1. La2NiAs2 in I4/mmm: HSE12 min. optical phonon freq. at Γ (imag. as negative) 51.51 cm-1
2. CuPt2Hf in P4/mmm: DFT (PBEsol) min. optical phonon freq. at Γ (imag. as negative) 96.75 cm-1, 300 K lattice-scattering resistivity in the basal plane 46.46 μΩ-cm, ρph(300 K) along c 13.13 μΩ-cm, EPC constant λ 0.363, mean free path of electrons at 300 K 5.689 nm
3. chalcopyrite AlAgS2, +2.4% biaxial strain in the (001) plane, other dimensions held: DFT (PBEsol) min. optical phonon freq. at Γ (imag. as negative) 40.27 cm-1
4. V6C3P in R3: PET-OMAD-S (machine-learned potential) min. optical phonon freq. at Γ (imag. as negative) 148.1 cm-1
5. InZr2N MAX phase, +1.5% biaxial strain in the (0001) plane: PET-OMat-S (machine-learned potential) min. optical phonon freq. at Γ (imag. as negative) 59.16 cm-1
6. TaHf2C3 in P-3m1: rev-vdW-DF2 min. optical phonon freq. at Γ (imag. as negative) 104.0 cm-1
7. Sn3CdSe4 in P4/mmm: DFT (PBEsol) min. optical phonon freq. at Γ (imag. as negative) 21.62 cm-1
8. ordered Ga0.25Al0.75P0.75Sb0.25 in Pmm2, on the lattice of GaAl3P3As: r2SCAN meta-GGA min. optical phonon freq. at Γ (imag. as negative) 65.30 cm-1
9. Ni2Nb in Cmcm, -0.8% biaxial strain in the (001) plane: HSE06 hybrid DFT (remark: doubtful) min. optical phonon freq. at Γ (imag. as negative) 42.45 cm-1
10. SiSSe in Cc: r2SCAN meta-GGA min. optical phonon freq. at Γ (imag. as negative) 85.79 cm-1, average κL at 300 K 9.175 W/(m·K), average κL at 300 K (isotopically pure) 9.574 W/(m·K)
11. Zr2C in P-3m1: SevenNet-l3i5 (machine-learned potential) min. optical phonon freq. at Γ (imag. as negative) 151.7 cm-1
12. Al4CuRh3 in P4/mmm: HSE06 hybrid DFT min. optical phonon freq. at Γ (imag. as negative) 92.99 cm-1
13. SiGe in P3m1, +4.5% biaxial strain in the (0001) plane, other dimensions held: Tersoff (force field) min. optical phonon freq. at Γ (imag. as negative) 67.32 cm-1
14. Pd2Pt in P-3m1, +1% biaxial strain in the (0001) plane: r2SCAN meta-GGA min. optical phonon freq. at Γ (imag. as negative) 78.52 cm-1
15. hexagonal MoP, +2% biaxial strain in the (11-20) plane, other dimensions held: r2SCAN meta-GGA min. optical phonon freq. at Γ (imag. as negative) 364.4 cm-1, EPC constant λ 0.301, mean free path of electrons at 300 K 9.272 nm
16. As4S3O in P1, +1.5% biaxial strain in the (001) plane: r2SCAN+D3(BJ) min. optical phonon freq. at Γ (imag. as negative) 56.59 cm-1
17. ThTeF2 in Pmmn, -2.4% uniaxial strain along [001], other dimensions held: Hartree-Fock min. optical phonon freq. at Γ (imag. as negative) 66.58 cm-1
18. MgCaSe2 in P4/mmm: DFT (PBEsol) min. optical phonon freq. at Γ (imag. as negative) 72.27 cm-1, mean high-frequency relative permittivity 6.619, average κL at 300 K 3.789 W/(m·K), 300 K lattice thermal conductivity (LTC) transverse to the c axis 3.948 W/(m·K), c-axis lattice thermal conductivity at 300 K 3.472 W/(m·K), average κL at 300 K (isotopically pure) 3.855 W/(m·K)
19. Ti4ScHf3Sb4 in I4mm: DFT (PBEsol) min. optical phonon freq. at Γ (imag. as negative) 64.51 cm-1
20. AlPtFeMn in F-43m: MACE-MPA-0 (machine-learned potential) min. optical phonon freq. at Γ (imag. as negative) 164.4 cm-1
21. SnSi2Ge3 in Cm, +2% biaxial strain in the (001) plane, other dimensions held: GFN1-xTB (tight binding) min. optical phonon freq. at Γ (imag. as negative) 58.37 cm-1
22. ordered CuIn0.5Ga0.5Se2 in I-4, +2% uniaxial strain along [110], other dimensions held: r2SCAN meta-GGA min. optical phonon freq. at Γ (imag. as negative) 60.65 cm-1
23. Be3Cd3Se2Te4 in P3m1: DFT (PBEsol) min. optical phonon freq. at Γ (imag. as negative) 15.82 cm-1
24. Mg2ZrN2 in P-3m1, -2% uniaxial strain along [0001]: HSE06 hybrid DFT min. optical phonon freq. at Γ (imag. as negative) 167.7 cm-1
25. InPdRuAl in F-43m: DFT (PBEsol) min. optical phonon freq. at Γ (imag. as negative) 153.7 cm-1
26. AlTaO4 in I41md: DFT (PBEsol) min. optical phonon freq. at Γ (imag. as negative) 96.68 cm-1, mean high-frequency relative permittivity 4.707, mean long-wavelength refractive index 2.170, birefringence (ne − no) 0.028
27. ordered BeHg0.5Zn0.5Te2 in P3m1: DFT (PBEsol) min. optical phonon freq. at Γ (imag. as negative) 21.72 cm-1
28. NaMgBN2 in I-4m2, -2.25% uniaxial strain along [001], other dimensions held: DFT (PBEsol) min. optical phonon freq. at Γ (imag. as negative) 169.1 cm-1, mean high-frequency relative permittivity 3.108, mean long-wavelength refractive index 1.763, birefringence (ne − no) 0.230
29. In3Zr in I4/mmm, -1.2% biaxial strain in the (001) plane: DFT-LDA min. optical phonon freq. at Γ (imag. as negative) 77.40 cm-1
30. In6PSb5 in Pmm2: PET-OMat-S (machine-learned potential) min. optical phonon freq. at Γ (imag. as negative) 27.35 cm-1, average κL at 300 K 6.672 W/(m·K), average κL at 300 K (isotopically pure) 6.691 W/(m·K)
31. BaAg2Si2 in I4/mmm: DFT (PBEsol) min. optical phonon freq. at Γ (imag. as negative) 71.27 cm-1
32. In3Te4 in R-3m, -0.75% uniaxial strain along [1-100]: r2SCAN+D3(BJ) min. optical phonon freq. at Γ (imag. as negative) 16.78 cm-1